Calculations on VSi2 in Ccce (spin-orbit: if heavy) with anisotropic Eliashberg theory in r²SCAN yield an anisotropic Eliashberg Tc (r2SCAN, with any spin-orbit correction) of 0.5 K.

With anisotropic Eliashberg theory in r²SCAN, we obtain for ScZr3N4 in Pm-3m, #221 an anisotropic Eliashberg Tc (r2SCAN, with any spin-orbit correction) of 6.3 K.

Calculations on Y2PS in R-3m, #166 (spin-orbit: if heavy) with anisotropic Eliashberg theory in r²SCAN yield an anisotropic Eliashberg Tc (r2SCAN, with any spin-orbit correction) of 0.0 K.